First-principles data

Ca2PtZn2 (C2/m) by r²SCAN → average partial charge on calcium by Bader partitioning 1.36 e, average partial charge on platinum by Bader partitioning -1.70 e, average partial charge on zinc by Bader partitioning -0.51 e
YMnIrSi2 (I-4m2, #119) by r²SCAN → D(EF) with spin-orbit interaction 0.31 per eV per atom, E_coh (SOC) 5.55 eV per atom
BaMo3O10 (P21/c, #14), C at the O position, site 4e at 0.37 0.12 0.11 by DD-RSH-CAM → ε(4+/3+) − Ev 3.37 eV, Ec − ε(4+/3+) 1.57 eV, ε(+/2-) − Ev 4.23 eV, Ec − ε(+/2-) 0.72 eV
Nd3Co3Ga (Cmcm, #63) by r²SCAN (remark: metallic, and in good metals electrons carry most of the heat) → ratio of bulk to shear moduli (K/G) 3.78, vl 3.49 km/s, transverse speed of sound 1.54 km/s, average sound velocity 1.74 km/s, Debye temperature 188 K, minimum lattice thermal conductivity κ_min 0.48 W/mK
ScPdPtGa (F-43m) by r²SCAN → R at λ = 450 nm 33 %, R at λ = 550 nm 42 %, R at λ = 633 nm 61 %, R at λ = 650 nm 62 %
Bi2NiHfO6 (P21/c) by HSE06+D3 → calculated direct band gap 4.06 eV, crystal density 9.98 g/cm3
Mg4Pd3Cu (R-3m, #166) by r²SCAN → formation energy from the elements -0.55 eV per atom
MgIrSn (F-43m), 193Ir Mössbauer spectrum by r²SCAN → Ir isomer shift δ (vs. Ir metal) 0.77 mm/s, Mössbauer quadrupole splitting of iridium 0.00 mm/s